| crystal | space group | method | result |
|---|---|---|---|
| Li2CeBr4Cl2 | C2/m | DFT (r2SCAN) | cell volume V 517.1 Å³; number of atoms in the cell 18 |
| CuPY | P-6m2 | DFT (PBEsol) | unit cell volume (Z = 1) 51.10 Å³ |